Simulation summary

At the r2SCAN+U+rVV10 level, Ca1 Co2 Mn4 O12 [C2] shows an energy above hull of 58 meV/atom and a density of 4.57 g/cm³.

According to DFT (r2SCAN), As3 Ca1 Sr1 Zn2 [C2/m] has an energy above hull of 3 meV/atom, a cohesive energy of 3.16 eV/atom and a density of 5.03 g/cm³.

According to r2SCAN+U, Ag1 Bi1 Co2 F8 [Cmmm] has an energy above hull of 89 meV/atom, a density of 5.57 g/cm³ and a formation energy with spin-orbit coupling of -2.119 eV/atom.

At the DFT (r2SCAN) level, matlockite-type barium chlorofluoride shows an energy above hull of 0.0 meV/atom, a cohesive energy of 5.04 eV/atom and a density of 4.53 g/cm³. Measurements on it find a density of 4.51 g/cm³ (tetragonal, 291 K).

According to r2SCAN+rVV10, C4H4CdN6S4 [C2/c] has an energy above hull of 215 meV/atom, a cohesive energy of 4.35 eV/atom and a density of 2.44 g/cm³.

At the r2SCAN+rVV10 level, Ba(OH)2·3H2O [Pnma] shows an energy above hull of 0.0 meV/atom, a cohesive energy of 3.93 eV/atom and a density of 3.02 g/cm³.

At the r2SCAN+rVV10 level, In2 S3 Si1 [P-1] shows an energy above hull of 90 meV/atom, a cohesive energy of 3.79 eV/atom and a density of 3.91 g/cm³.

At the r2SCAN+rVV10 level, Rb2Pb2AsP [P3m1] shows an energy above hull of 15 meV/atom, a cohesive energy of 2.83 eV/atom, a density of 5.68 g/cm³ and a formation energy with spin-orbit coupling of -0.397 eV/atom.

At the r2SCAN+rVV10 level, Fr2 Ge1 S3 [C2/m] shows an energy above hull of 0.0 meV/atom, a density of 4.87 g/cm³ and a formation energy with spin-orbit coupling of -1.118 eV/atom.

According to DFT (r2SCAN), TlHF2 [I4/mcm] has an energy above hull of 0.0 meV/atom, a cohesive energy of 3.37 eV/atom, a density of 6.61 g/cm³ and a formation energy with spin-orbit coupling of -1.778 eV/atom.

According to DFT (r2SCAN), BaEuInNbO6 [F-43m] has an energy above hull of 45 meV/atom, a cohesive energy of 5.86 eV/atom and a density of 7.05 g/cm³.

According to r2SCAN+U+rVV10, RbCu2SnCl8 [P-1] has an energy above hull of 47 meV/atom, a density of 3.25 g/cm³ and a formation energy with spin-orbit coupling of -1.154 eV/atom.